Calculated properties

Task: estimate the PET-MAD-S 1.6+D3(BJ) (machine-learned potential) result for FrRbAg2Se2 (C2/m, monoclinic).
Answer: unit cell volume 372.1 Å³, number of atoms in the cell 12 and volume per atom 31.01 Å³

Q: What does r²SCAN give for NaIO4 (Pbcn, orthorhombic)?
A: The unit cell volume (24 atoms) is 305.8 Å³.

Task: estimate the r²SCAN result for ZnIn2Ga9 (P4/mmm, tetragonal).
Answer: unit cell volume 233.6 Å³ and number of atoms in the cell 12

Task: estimate the r²SCAN result for RbAcMo2O8 (I4/m, tetragonal).
Answer: unit cell volume (24 atoms) 414.7 Å³